Computed values

Formula	Space group	Case	Method	Remark	Result
Ba3TiS5	I4/mcm	(110) surface, ending in half a plane of Ba2S2 over Ba, from the bulk band edges	r²SCAN+rVV10	-	surface ionization energy 4.59 eV
Ta4TiC5	Immm	-	N12	-	near-Fermi-level density of states (DOS, window half-width ≈ 0.2 eV) 0.305 states/eV per atom
Ru5Nb2Ta	Pbam	-	DFT-r2SCAN	-	tantalum 5d density of states at the Fermi energy per eV per tantalum atom 0.17; niobium 4d density of states at the Fermi energy per eV per niobium atom 0.22; ruthenium 4d density of states at the Fermi energy per eV per ruthenium atom 0.38
CuBaP	P63/mmc	n-type conduction	r²SCAN with spin–orbit coupling	The undoped crystal's own electrons and holes change the coefficient by 10 μV/K or more up to 10²⁰ per cm³ at 300 K, up to 10²¹ at 600 K and up to 10²¹ at 900 K, and the second set's often at heavier doping and lower temperature too. Those values, of which some even have their sign reversed, hang on the overlap, and on giving electrons and holes the same relaxation time. r2SCAN can close a real gap. HSE06 gives these bands no gap	thermoelectric power at 600 K and a carrier density of 1e+18 cm⁻³ 0 μV/K; thermoelectric power at 600 K and a carrier density of 1e+19 cm⁻³ -1 μV/K; thermoelectric power at 600 K and a carrier density of 1e+20 cm⁻³ -5 μV/K; thermoelectric power at 600 K and a carrier density of 1e+21 cm⁻³ -34 μV/K
K3Ba2NpO6	C2/m	-	r²SCAN+U	-	energy above the ground-state hull 0.0 meV per atom; ρ 5.22 g cm⁻³
Sr4As	Pm-3m	-	DFT-HSE06	-	wavenumber of the lowest-lying optical phonon at the Brillouin zone centre (negative if imaginary) 51.06 cm⁻¹
In5NP4	I-4	-	PET-OMAD-S (machine-learned potential)	-	C44 44.58 GPa; ν_VRH 0.306; hardness (Vickers, empirical estimate) 4.985 GPa; longitudinal wave speed cL in a polycrystal 4.800 km/s; transverse wave speed cT in a polycrystalline solid 2.536 km/s; θD from the mean sound velocity 296.7 K
InMg2AgSe4	I-42m	neutral Mg monovacancy (V(Mg)), magnesium-rich environment	r²SCAN+rVV10	-	E_form 5.04 eV
NaCuHf2Se5	Cmcm	-	DFT-r2SCAN	-	electron effective mass along a 0.24 m0; electron effective mass along c 3.6 m0; me* along b 20 m0
Cu4KAsS4	P21	S monovacancy (V(S)), on the 2a site, fractional coordinates 0.34, 0.44, 0.95	r²SCAN with HSE06 band edges	further charges may be stable	E_ZPL (electron capture, initial charge +1) 1.39 eV; dFC (electron capture, initial charge state +1) 0.26 eV; mean energy of the phonons coupled to electron capture by a center of charge +1 19 meV; lower limit of the Huang-Rhys parameter for electron capture at q = +1 13.9; classical barrier for electron capture by multiphonon emission at a center of charge +1 1.22 eV; photoluminescence peak energy for radiative recombination of a conduction-band electron with the defect in charge state +1 1.13 eV
Ni2TcNb5B6	Cm	(0 0 1) face, non-spin-polarized	DFT-r2SCAN	-	E_surf 3.21 J m-2
CsH2P	Amm2	-	DFT-PBEsol	-	maximum phonon frequency at Γ (simulation cell) 2211 cm⁻¹
platinum digermanide (PtGe2)	Pnnm	evaluated at temperature T = 300 K	DFT-r2SCAN	metallic, and in good metals electrons carry most of the heat; the lattice part leaves out scattering by electrons, so may be too high	electronic thermal conductivity κe at 300 K estimated using the Wiedemann-Franz law 27 W/m·K; lattice thermal conductivity κL in the a direction 7.9 W/m·K; lattice contribution to the b-axis thermal conductivity 9.0 W/m·K; κL,c 4.0 W/m·K
C8H8N2O2	P-1	-	DFT-HSE06	-	computed smallest valence-to-conduction band separation at the same k-point 3.86 eV; computed energy gap including spin-orbit interaction 3.86 eV
RaTi(PO4)2	C2/m	-	DFT-r2SCAN	-	closest P–O contact distance 1.52 angstrom; closest Ti–O contact distance 1.89 angstrom; closest Ra–O contact distance 2.89 angstrom
Mn2Pd3CuIn2	R3m	-	DFT-r2SCAN	-	5s orbital population per In atom (occupied states) 1.2; mean energy of the filled indium 5s states measured from the Fermi level -6.48 eV; 5p orbital population per In atom (occupied states) 2.6; mean energy of the filled indium 5p states measured from the Fermi level -3.37 eV
CaPdAs2	Cmcm	-	DFT-r2SCAN	-	B0 62 GPa
IrCoNbMg	F-43m	-	DFT-r2SCAN	-	imaginary part of the interband dielectric function at 0.5 eV 43; imaginary part of the interband dielectric function at 0.75 eV 36; imaginary part of the interband dielectric function at 1 eV 25; imaginary part of the interband dielectric function at 1.25 eV 16; imaginary part of the interband dielectric function at 1.5 eV 20; imaginary part of the interband dielectric function at 2 eV 23
CaGeN2	I-42d	-	DFT-r2SCAN	-	G-modulus 54.7 GPa; elastic modulus 143 GPa; Poisson ratio (ν) 0.31; ρ 4.45 g cm⁻³; bulk modulus of elasticity 111 GPa; Ranganathan–Ostoja-Starzewski anisotropy index 4.3
Pu2GaCsCl8	P2/m	-	r²SCAN+rVV10	-	magnetisation μ0M 0.34 T
gadolinium orthotantalate (GdTaO4)	Cmc21	-	DFT-r2SCAN	-	C11 382 GPa; C12 62.6 GPa; C13 113 GPa; C22 121 GPa; C23 59.5 GPa; C33 239 GPa
Rb3Ce3ZrSe8	R-3m	-	r²SCAN+rVV10 shifted to the HSE06 gap	-	no(589 nm) 2.29; refractive index nc at 589 nm 2.09
Sn4GaSe6	Cc	-	DFT-HSE06	-	computed energy gap including spin-orbit interaction 0.00 eV
TiPd2Sn	P4/mmm	-	DFT-r2SCAN	-	V/N 17.0 Å³/atom
Ga3RhY3Ge2	P-62m	-	DFT-r2SCAN	-	closest Rh–Ga contact distance 2.64 angstrom; closest Ga–Ge contact distance 2.74 angstrom; closest Y–Rh contact distance 2.85 angstrom
Sn4Ni2Co	R-3m	-	DFT-r2SCAN	-	3d orbital population per Co atom (occupied states) 7.9; mean energy of the filled cobalt 3d states measured from the Fermi level -2.04 eV; 3d orbital population per Ni atom (occupied states) 8.9; mean energy of the filled nickel 3d states measured from the Fermi level -2.22 eV; 5s orbital population per Sn atom (occupied states) 1.5; mean energy of the filled tin 5s states measured from the Fermi level -7.55 eV
BaIrP2O8	C2/m	-	r²SCAN+rVV10	-	B0 76 GPa
ScZr4N	P-1	neutral Zr vacancy (14-fold site), 36-atom cell	DFT-r2SCAN	-	average outward displacement of the defect's nearest neighbors 0.035 angstrom; maximum atomic displacement in the host lattice 0.140 angstrom
CuPd14Mo	P4/mmm	-	DFT-r2SCAN	-	mean net atomic charge of Mo from Bader analysis 1.13 e; mean net atomic charge of Pd from Bader analysis -0.10 e; mean net atomic charge of Cu from Bader analysis 0.32 e
Ga3InAs4	P-43m	-	DFT-r2SCAN	-	Frohlich parameter (hole) 0.17; electron Fröhlich coupling constant 0.054
Cr3Ni2Rh6	P-1	-	DFT-r2SCAN	-	plasma frequency 2.53 eV; Fermi velocity vF (rms) 1.81 ×10⁵ m/s; bulk resistivity × electron mean free path 15.5 ×10⁻¹⁶ Ω m²; lowest free-carrier plasma energy 2.25 eV; ħω_p (max) 2.83 eV; resistivity–mean free path product along the best axis 13.4 ×10⁻¹⁶ Ω m²
Hg2MgS3	Cc	+1.2% [010] uniaxial strain	CAM-B3LYP	-	computed direct gap Eg,dir 4.152 eV